{"compound": "Al3Zr3C5", "space_group": "P63/mmc", "method": "r2SCAN meta-GGA", "volume of the unit cell (22 atoms) [Å³]": 268.3}
{"compound": "ScCoH6", "space_group": "R-3m", "method": "TPSS", "volume of the unit cell (hexagonal axes) [Å³]": 152.8, "number of atoms in the cell": 24}
{"compound": "MnAlBO5", "space_group": "Pnma", "method": "r²SCAN+U", "volume of the unit cell [Å³]": 296.6, "number of formula units Z": 4}
{"compound": "GaAl5P2As4", "space_group": "C2", "method": "HSE06 hybrid DFT", "volume of the unit cell (24 atoms) [Å³]": 420.7}
{"compound": "NiMgP", "space_group": "Pnma", "method": "DFT (PBE)", "volume of the unit cell [Å³]": 165.1, "number of atoms in the cell": 12}
{"compound": "Cr3Hf3Si3H2", "space_group": "Pmmn", "method": "r2SCAN meta-GGA", "volume of the unit cell (22 atoms) [Å³]": 292.6}
{"compound": "Ga2Mn5C3", "space_group": "R-3m", "method": "DFT (PBEsol)", "volume of the unit cell (hexagonal axes) [Å³]": 304.9, "number of atoms in the cell": 30}
{"compound": "CdCoBr4", "space_group": "C2221", "method": "r²SCAN+U+rVV10", "volume of the unit cell [Å³]": 730.8, "number of atoms in the cell": 24}
{"compound": "VSiGe", "space_group": "P3112", "method": "DFT (PBEsol)", "volume of the unit cell [Å³]": 120.7, "number of formula units Z": 3}
{"compound": "LaFeSnO5", "space_group": "P21", "method": "r²SCAN+U+rVV10", "volume of the unit cell (Z = 4) [Å³]": 418.6}
{"compound": "SbAlNP", "space_group": "R3m", "method": "DFT (PBE)", "volume of the unit cell (hexagonal axes) [Å³]": 226.1, "number of atoms in the cell": 12, "volume per atom [Å³]": 18.84}
{"compound": "CuPt-ordered AlInP2", "space_group": "R3m", "method": "PET-OMAD-S (machine-learned potential)", "volume of the unit cell (hexagonal axes, 12 atoms) [Å³]": 273.9}